DFT results

crystal & space group & functional & Ba 5d projected DOS at the Fermi level (states/eV per Ba atom) & In 5s projected DOS at the Fermi level (states/eV per In atom) & In 5p projected DOS at the Fermi level (states/eV per In atom) & Cr 3d projected DOS at the Fermi level (states/eV per Cr atom) & O 2p projected DOS at the Fermi level (states/eV per O atom) \\
\hline
BaInCr2O8 & P-3 & r²SCAN+U & 0.081 & 0.045 & 0.056 & 1.25 & 0.26 \\